{"compound": "Ta2Hf5", "space_group": "I4/mmm", "method": "DFT-HSE06", "minimum optical phonon frequency ω_min at the Γ point (imaginary modes negative) [cm^-1]": 53.65}
{"compound": "Ni2Ga2Al", "system": "(11-20)-oriented film, ca. 8 Å thick, in the ordered crystal's own setting, outermost Al sites occupied by In", "method": "DFT (LDA)", "vacuum work function [eV]": 4.75}
{"compound": "ZrIBr2", "space_group": "Ama2", "method": "r2SCAN+rVV10", "ΔE_hull [meV/atom]": 7, "cohesive energy [eV/atom]": 4.02, "density [g/cm^3]": 4.69, "formation enthalpy with spin-orbit coupling [eV/atom]": -1.413}
{"compound": "HfTa3V8", "space_group": "P3m1", "method": "DFT-r2SCAN", "density of states at the Fermi level [per eV per atom]": 1.19}
{"compound": "Rb2NaIrCl6", "space_group": "P-3m1", "system": "(11-20) surface, film 14.0 angstroms in thickness", "method": "BLYP", "calculated direct gap E_g,dir [eV]": 1.827}
{"compound": "Cr2Ir2C", "space_group": "R-3m", "method": "DFT-PBEsol", "shear modulus of elasticity [GPa]": 204, "modulus of elasticity [GPa]": 511}
{"compound": "YSiSe3", "space_group": "P21/c", "system": "calculated at 300 K", "method": "DFT-r2SCAN", "C_V/V [MJ/(m³ K)]": 1.55, "cubic anharmonicity of the forces at classical thermal amplitudes as a percentage of the harmonic term": 17}
{"compound": "K2GaAlF6", "space_group": "R-3", "method": "DFT-r2SCAN", "effective mass of electrons [mₑ]": 1.40}
{"compound": "Co3Sb(PO4)4", "space_group": "Pm", "method": "r2SCAN+U", "conduction-band density-of-states effective mass [mₑ]": 23, "effective conduction band density of states (300 K) [per cm³]": 2.8e+21, "separation between the lowest conduction band and the next one of the same spin [eV]": 0.11, "DOS effective mass m*_DOS (holes) [mₑ]": 17, "effective density of states for holes at T = 300 K [per cm³]": 1.8e+21, "energy separation to the next valence band of the same spin [eV]": 0.11}
{"compound": "Y3Mg3Zn2Al", "space_group": "P-62m", "method": "DFT-r2SCAN", "mean Bader charge on yttrium atoms [e]": 1.47, "mean Bader charge on magnesium atoms [e]": 1.27, "mean Bader charge on zinc atoms [e]": -2.49, "mean Bader charge on aluminum atoms [e]": -3.25}
{"compound": "Mg14CoCrO16", "space_group": "P4/mmm", "method": "r2SCAN+U", "degree of transport spin polarisation [%]": 57}
{"compound": "CuMg2V2O8", "space_group": "P21/c", "method": "r2SCAN+rVV10", "remark": "the magnetic order is undecided", "maximum magnetic moment on an individual atom [Bohr magnetons]": 0.67, "saturation magnetization [T]": 0.08, "E(lowest non-FM order) − E(FM) [meV per magnetic atom]": 0.0}
{"compound": "Na2Ba6Nb2O9(PO4)2", "space_group": "P-3m1", "method": "DFT-r2SCAN", "shear modulus of elasticity [GPa]": 49.6, "modulus of elasticity [GPa]": 126, "Poisson's ratio σ": 0.27, "density [g/cm^3]": 5.40, "incompressibility K [GPa]": 89.0, "elastic anisotropy index Aᵁ": 0.17}
{"compound": "YCoZn11", "space_group": "C2/m", "method": "r2SCAN+rVV10", "crystal elongation from the Wulff construction": 1, "Wulff shape flatness": 1.058, "weighted surface energy of the Wulff shape [J/m2]": 1.46, "ΔE_f (5 nm particle) [eV/atom]": -0.030, "degree of sphericity of the equilibrium crystal habit": 0.96}
{"compound": "Y2Ga3", "space_group": "Fdd2", "method": "DFT-r2SCAN", "mean Bader charge on yttrium atoms [e]": 1.52, "mean Bader charge on gallium atoms [e]": -1.02}
{"compound": "Rb4AtBr3", "space_group": "Cmmm", "method": "r2SCAN + spin-orbit coupling", "spin splitting ΔE_VB [meV]": 0.00, "linear-in-k valence-band spin-splitting parameter [eV Å]": 0.00, "magnitude of the conduction-band spin splitting [meV]": 0.00, "spin-splitting parameter α of the conduction band [eV Å]": 0.00}
{"compound": "Y12Al3O5", "space_group": "Ia-3d", "method": "DFT-r2SCAN", "shear modulus of elasticity [GPa]": 38, "modulus of elasticity [GPa]": 98}
{"compound": "La3AgIn3", "space_group": "C2/m", "method": "DFT-r2SCAN", "N_5d(E_F) of La in states/(eV·La atom)": 0.73, "N_4f(E_F) of La in states/(eV·La atom)": 0.072, "N_4d(E_F) of Ag in states/(eV·Ag atom)": 0.056, "N_5s(E_F) of In in states/(eV·In atom)": 0.015, "N_5p(E_F) of In in states/(eV·In atom)": 0.51}
{"compound": "W3Rh2Pt", "space_group": "P4/mmm", "method": "HSE12s", "volume [A^3/atom]": 14.6}
{"compound": "SrPtO3", "space_group": "Cmcm", "method": "DFT-r2SCAN", "density [g/cm^3]": 8.82, "formation energy with respect to competing phases [meV/atom]": -8, "cohesive energy [eV/atom]": 4.92}
{"compound": "Cu2ZnSiTeSe3", "space_group": "Cm", "system": "calculated at 600 K", "method": "DFT-r2SCAN", "single-grain lattice thermal conductivity κ_l (a axis, 100 nm grain) [W m-1 K-1]": 1.5, "lattice thermal conductivity along the b axis within a single 100 nm grain [W m-1 K-1]": 1.5, "intragrain lattice thermal conductivity along c for a grain size of 100 nm [W m-1 K-1]": 1.3}
{"compound": "CaGa2P2", "space_group": "P63/mmc", "method": "DFT-r2SCAN", "root-mean-square displacement of Ca along one axis at 298 K [Å]": 0.091, "root-mean-square displacement of Ga along one axis at 298 K [Å]": 0.087, "root-mean-square displacement of P along one axis at 298 K [Å]": 0.082}
{"compound": "B6As (boron subarsenide)", "space_group": "R-3m", "system": "P dopant on an As site, at the chemical potential limit most favorable to the defect", "method": "r2SCAN with HSE06 band edges", "energy of defect formation with the Fermi level at the gap centre [eV]": 0.06}
{"compound": "Mg3Fe3(AsO4)4", "space_group": "P21/c", "method": "r2SCAN+U shifted to the HSE06 gap", "refractive index along the a axis at 589 nm": 1.78, "n_b(589 nm)": 1.80, "refractive index at 589 nm normal to the ab plane": 1.82}